formula, symmetry, system, functional, remark, result
Ca4(CN2)N2, No. 62, -, r²SCAN, -, rms vibrational amplitude of N in the a direction at 298 K 0.095 Å; u_rms(N) along b at 298 K 0.115 Å; rms thermal displacement of N atoms parallel to c at 298 K 0.112 Å
K3PaSn2S6, No. 12, "N replacing S (N_S), site 4i at 0.26 0 0.71, in the growth that favours it most", r²SCAN+rVV10 with HSE06 band edges, -, defect formation energy of the +1 charge state for EF at the valence band edge 3.06 eV; defect formation energy of the 0 charge state for EF at the valence band edge 2.50 eV; defect formation energy of the -1 charge state for EF at the valence band edge 2.52 eV
Mg2In2O5, No. 194, -, SCAN, -, photon energy at which the absorption coefficient reaches 10 μm⁻¹ 3.494 eV; optical reflectivity at a wavelength of 589 nm 11.51 %; refractive index at 589 nm 2.027; k (589 nm) 0.003; refractive index at 193 nm 1.967; k (193 nm) 0.502
tetragonal Ag2CdI4, No. 121, -, r²SCAN+rVV10, -, slope of Eg versus pressure -63.6 meV/GPa; theoretical volumetric deformation potential of the energy gap 1.15 eV; theoretical volume deformation potential of the minimum direct band gap 1.15 eV; bulk modulus (K) 18.1 GPa
Ti3Cu4, No. 139, -, r²SCAN, -, min. optical phonon freq. at Γ (imag. as negative) 116.7 cm⁻¹
NbMo2Ge6, No. 21, -, r²SCAN, -, first-neighbor distance r(Ge–Ge) 2.63 Å; minimum molybdenum–germanium bond distance d_min 2.63 Å; minimum niobium–germanium bond distance d_min 2.67 Å
PtAsTe, No. 198, -, r²SCAN, "metallic, and in good metals electrons carry most of the heat", bulk/shear modulus ratio 2.46; speed of longitudinal sound waves 4.15 km s⁻¹; transverse wave speed cT 2.13 km s⁻¹; vm 2.39 km s⁻¹; Debye temperature 256 K; theoretical minimum κL 0.61 W m-1 K-1
K2Cu2ThS4, No. 12, -, r²SCAN, -, largest ωLO among the polar modes 308 cm⁻¹
Ta3WSi3, No. 160, -, r²SCAN, -, V/N 17.0 Å^3/atom
YMo2Fe5Co5, No. 2, -, r²SCAN, -, ρ_calc 8.23 g/cm3; energy above the lowest-energy combination of other phases 181 meV atom⁻¹; E_coh per atom 4.78 eV/atom; DOS at the Fermi level 0.82 per eV per atom
Hg4I, No. 12, -, r²SCAN+rVV10, -, V/N 29.2 Å^3/atom
glassy Ge23Sb12Se9Te56, -, -, r²SCAN with HSE06's shift, "a learned potential made the glass; this method failed a lab check: Tauc gap, between like materials", theoretical Tauc gap energy ET 0.745 eV
Ag7Cd4AuSi4S16, I-4, -, r²SCAN, -, V/N 22.2 Å^3/atom
SrIr2Al10, No. 63, -, r²SCAN, -, minimum iridium–aluminum bond distance d_min 2.59 Å; first-neighbor distance r(Al–Al) 2.67 Å; minimum strontium–aluminum bond distance d_min 3.20 Å
CdBeSe2, No. 33, electrons, r²SCAN + spin-orbit coupling, -, Seebeck coefficient S at T = 900 K and doping concentration 1e+18 cm⁻³ -432 μV/K; Seebeck coefficient S at T = 900 K and doping concentration 1e+19 cm⁻³ -241 μV/K; Seebeck coefficient S at T = 900 K and doping concentration 1e+20 cm⁻³ -91 μV/K
Li2Ag3PuO6, C2/m, at 300 K, r²SCAN, -, κ-weighted median phonon group velocity for transport along the most conductive direction 3.9 km s⁻¹; κ-weighted median phonon lifetime for transport along the most conductive direction 17 ps